Simulation summary

[r²SCAN] Al4Li in No. 216: volume of the conventional unit cell (20 atoms) = 434.8 Å³
[r²SCAN] VFe in Cmmm: volume of the conventional unit cell (Z = 2) = 48.68 Å³
[r²SCAN] Ag5NI2 in No. 166: volume of the conventional unit cell (hexagonal axes, 24 atoms) = 547.9 Å³
[PBE] Pb3C2Ge in No. 20: volume of the conventional unit cell (Z = 4) = 555.5 Å³
[HSE06] PdCsC2N2Br in No. 139: volume of the conventional unit cell = 751.4 Å³, number of atoms in the cell = 28
[PBE+D3(BJ)] ZrSSe in No. 186: volume of the conventional unit cell (Z = 2) = 137.7 Å³
[PBEsol] NiPdGe in No. 129: volume of the conventional unit cell (Z = 2) = 79.66 Å³
[r²SCAN] beta1-Cu3Al in Fm-3m: volume of the conventional unit cell (16 atoms) = 193.3 Å³, volume per atom = 12.08 Å³
[PBEsol] Bi2Rh2SeS in No. 4: volume of the conventional unit cell = 238.5 Å³, number of formula units Z = 2
[revPBE0] PbBr2 (lead dibromide) in No. 225: volume of the conventional unit cell (Z = 4) = 411.2 Å³
[MACE-MPA-0 (machine-learned potential)] NiGe (nickel germanide) in No. 129: volume of the conventional unit cell (4 atoms) = 53.06 Å³
[HSE06] Nb2O2(Se2O5)(SeO3)2 in Pc: volume of the conventional unit cell = 567.0 Å³, number of atoms in the cell = 38
[r²SCAN] GaHf4Ge in No. 124: volume of the conventional unit cell = 232.7 Å³, number of atoms in the cell = 12
[PET-OMAD-S (machine-learned potential)] HgCd2S3 in No. 156: volume of the conventional unit cell = 149.5 Å³, number of atoms in the cell = 6
[PET-OMat-S+D3(BJ) (machine-learned potential)] Na2CuRhCl6 in R3 (remark: doubtful: it relaxed to a cell whose proportions differ from the given one's by over 8%): volume of the conventional unit cell (hexagonal axes, Z = 3) = 650.0 Å³
[PET-OMAD-S (machine-learned potential)] Bi2HgHf6 in No. 189: volume of the conventional unit cell = 198.2 Å³, number of formula units Z = 1
[SevenNet-l3i5 (machine-learned potential)] CuTa2O6 (copper(II) tantalate) in No. 113: volume of the conventional unit cell = 210.4 Å³, number of atoms in the cell = 18
[r²SCAN] Hg2BaLi3 in No. 191: volume of the conventional unit cell = 149.2 Å³, number of atoms in the cell = 6, volume per atom = 24.86 Å³
[vdW-DF2] K3Ta2AsS11 in Cc: volume of the conventional unit cell = 1836 Å³, number of formula units Z = 4
[mBEEF] ZnZr2N in No. 166: volume of the conventional unit cell (hexagonal axes, 12 atoms) = 191.5 Å³, volume per atom = 15.96 Å³
[BEEF-vdW] Mo3TaHf4Ge4 in No. 6: volume of the conventional unit cell = 210.7 Å³, number of atoms in the cell = 12
[r2SCAN+rVV10] VZrMoTe6 in No. 8: volume of the conventional unit cell (18 atoms) = 480.5 Å³
[PBE] WNb in No. 221: volume of the conventional unit cell = 33.99 Å³, number of formula units Z = 1
[MACE-MPA-0 (machine-learned potential)] AgAlO2 (silver aluminum oxide) in No. 122: volume of the conventional unit cell = 211.1 Å³, number of formula units Z = 4